Calculated properties

r²SCAN+U predicts that lanthanum cerium molybdenum oxide (LaCeMo₂O₈) in I4̄, #82 has a magnetic moment at the Ce site of 0.96 μB. r2SCAN meta-GGA predicts that hafnium titanium gallium antimonide (Hf₃Ti₃GaSb₂) in P6̄2m, #189 has a DOS at the Fermi level (SOC included) of 0.27 per eV per atom. HSE06 hybrid DFT gives CaBiAsO₆ in P312, #149 ((112̄0) plane strained biaxially by +1%, remaining dimensions unchanged) a calculated E_g of 3.15 eV. MACE-MPA-0 (machine-learned potential) gives a neutral Sc vacancy in Sc6Al2N in Fm-3m (36-atom cell, from the pure elements) a defect formation enthalpy ΔH_f of 1.85 eV.